{"formula": "GeSi2", "sg": "Imma", "xc": "DFT-r2SCAN", "unit-cell volume (Z = 4) [Å³]": 251.4, "volume per atom [Å³]": 20.95}